DFT results

| crystal | case | functional | remark | metastable (1+/0) charge transition level above the VBM [eV] | metastable acceptor ionization energy (0/1-) [eV] |
|---|---|---|---|---|---|
| m-HfO₂ | nearest-neighbor Ba(Hf)–N(O) pair | DFT-r2SCAN | Ba_Hf–N_O(0) has rearranged away from the named sites; the host may rearrange around Ba_Hf–N_O(0) | 1.14 | 1.20 |